PET-OMAD-S (machine-learned potential) gives aluminum orthovanadate (space group Cmcm) a unit cell volume (24 atoms) of 258.7 Å³.
PET-OMat-S (machine-learned potential) predicts that TiTaPt$_2$Si$_4$ (space group P2/m) has a unit cell volume of 122.0 Å³ and a number of atoms in the cell of 8.
r2SCAN+U+rVV10 gives KVWCl$_6$ (space group P312) a unit cell volume of 242.1 Å³, a number of atoms in the cell of 9 and a volume per atom of 26.90 Å³.
r2SCAN+rVV10 gives MgAl$_2$Se$_4$ (space group P$\bar{4}$2m) a unit cell volume (Z = 1) of 184.7 Å³.
PBEsol gives InGaNAs (space group R3m) a unit cell volume (hexagonal axes, 12 atoms) of 227.9 Å³.
GAM predicts that HfTaAg (space group P4/nmm) has a unit cell volume of 117.3 Å³, a number of formula units Z of 2 and a volume per atom of 19.55 Å³.
r²SCAN predicts that BaMn$_2$Si$_2$ (space group I4/mmm) has a unit cell volume (10 atoms) of 207.4 Å³ and a volume per atom of 20.74 Å³.
r²SCAN predicts that Gd13Bi3O24 (space group Pm) has a unit cell volume (40 atoms) of 579.2 Å³.
BEEF-vdW predicts that SrYGa (space group I4/mmm) has a unit cell volume of 388.5 Å³ and a number of atoms in the cell of 12.
rMS-RPBEl gives hexagonal chromium heminitride a unit cell volume of 86.20 Å³, a number of atoms in the cell of 9 and a volume per atom of 9.578 Å³.
PBEsol predicts that cubic germanium(II) sulfide (space group Fm$\bar{3}$m) has a unit cell volume of 152.0 Å³ and a number of atoms in the cell of 8.
MS1 predicts that TaNbSi (space group Fmmm) has a unit cell volume (Z = 8) of 384.7 Å³.
LDA predicts that Ag$_2$CuAl$_9$ (space group P$\bar{3}$m1) has a unit cell volume (Z = 1) of 186.4 Å³.
HSE12s+SOC predicts that LaGaOS$_2$ (space group Pbcm) has a unit cell volume (20 atoms) of 367.3 Å³.
r²SCAN gives Ti$_4$W$_3$IrSi$_8$ (space group Pm) a unit cell volume (Z = 1) of 228.3 Å³.
r2SCAN+rVV10 predicts that LiCaSnCl$_5$ (space group P1) has a unit cell volume of 222.6 Å³, a number of atoms in the cell of 8 and a volume per atom of 27.83 Å³.
r2SCAN+rVV10 predicts that PdICl (space group Pc) has a unit cell volume of 161.1 Å³ and a number of atoms in the cell of 6.
PBEsol predicts that Pt$_4$Ag$_2$SeS$_5$ (space group Cm) has a unit cell volume of 439.2 Å³, a number of atoms in the cell of 24 and a volume per atom of 18.30 Å³.
r²SCAN gives V$_5$ZnC$_2$ (space group Immm) a unit cell volume (Z = 2) of 180.4 Å³.
r²SCAN predicts that Mg$_4$Ag$_4$BiSb$_3$ (space group I4mm) has a unit cell volume (Z = 2) of 540.9 Å³.
PBE0 predicts that Sr$_2$CdGe$_2$OS$_6$ (space group P$\bar{4}$2$_1$m) has a unit cell volume of 585.1 Å³ and a number of formula units Z of 2.
r²SCAN gives chalcopyrite copper thiogallate a unit cell volume of 297.4 Å³, a number of atoms in the cell of 16 and a volume per atom of 18.59 Å³.
r2SCAN+rVV10 predicts that Li$_2$Nb$_8$Rh$_7$Pt$_2$ (space group I4/mmm) has a unit cell volume of 582.2 Å³ and a number of atoms in the cell of 38.
r2SCAN+D4 predicts that AsBrCl$_4$ (space group Pmmn) has a unit cell volume of 351.4 Å³ and a number of formula units Z of 2.
r²SCAN predicts that TaOsC (space group P4/nmm) has a unit cell volume of 73.50 Å³ and a number of formula units Z of 2.
MACE-MPA-0 (machine-learned potential) gives cuprous nitride (space group P6$_3$22) a unit cell volume (Z = 2) of 88.54 Å³ and a volume per atom of 11.07 Å³.
r²SCAN predicts that Pt$_6$InGa$_5$ (space group P6/mmm) has a unit cell volume (Z = 1) of 215.8 Å³.
PBEsol predicts that ordered GaP$_{0.5}$Sb$_{0.5}$ (space group P3m1) has a unit cell volume (4 atoms) of 96.77 Å³.
HSE12s predicts that Sc$_3$Ti$_3$P$_2$As$_3$Sb (space group Cm) has a unit cell volume of 447.0 Å³, a number of formula units Z of 2 and a volume per atom of 18.62 Å³.
PET-OMAD-S+D3(BJ) (machine-learned potential) predicts that ZrSSe (space group P3m1) has a unit cell volume of 64.57 Å³ and a number of formula units Z of 1.
PBEsol predicts that Li$_3$Ag (space group I4/mmm) has a unit cell volume of 128.9 Å³ and a number of atoms in the cell of 8.
r2SCAN+rVV10 gives SbSiTe3 (space group R-3) a unit cell volume (hexagonal axes) of 972.6 Å³ and a number of atoms in the cell of 30.